First-principles data

DFT-r2SCAN gives Nb$_{2}$Ge in I4/mcm a density of 8.400 g/cm³, a mean distance to the nearest neighbour of 2.677 Å, a lattice constant a of 6.191 Å, a lattice constant c of 5.331 Å and a mean distance from the Nb site to its 15 nearest neighbours of 3.078 Å.

DFT-PBEsol predicts that La$_{4}$MgIn$_{3}$ in R-3m has a density of 6.469 g/cm³, a mean distance to the nearest neighbour of 3.339 Å, a lattice constant a of 5.515 Å, a lattice constant c of 27.03 Å and a mean distance from the La site to its first shell of neighbours of 3.513 Å.

DFT-r2SCAN predicts that amorphous Co60Fe30Ta10 (remark: a learned potential made the glass) has a density of 9.753 g/cm³, a mean coordination of 12.7, a mean bond length of 2.580 Å and a formation energy of 0.053 eV/atom.

DFT-r2SCAN gives amorphous Fe67Hf13B10Co10 (remark: a learned potential made the glass) a density of 9.09 g/cm³.

r²SCAN+rVV10 gives Ag$_{32}$Sn$_{7}$MoSe$_{32}$ in Cm a density of 6.59 g/cm³, an energy above competing phases of 53 meV/atom and a cohesive energy of 3.22 eV/atom.

r²SCAN+rVV10 predicts that CoNi$_{7}$Si$_{8}$ in P-1 has a density of 6.12 g/cm³, an energy above competing phases of 3 meV/atom, a cohesive energy of 5.36 eV/atom and a states at Fermi level of 0.23 per eV per atom.

r²SCAN+rVV10 predicts that BiAuSc2O6 in P1 has a density of 7.83 g/cm³, an energy above competing phases of 35 meV/atom and a cohesive energy of 5.51 eV/atom.

r²SCAN+rVV10 predicts that Te$_{31}$Se$_{29}$Sb$_{25}$Ge$_{15}$ glass (remark: a learned potential made the glass) has a density of 5.321 g/cm³, a Young's modulus of 20.161 GPa, a mean coordination of 2.650, a mean bond length of 2.676 Å and a formation energy of -0.084 eV/atom.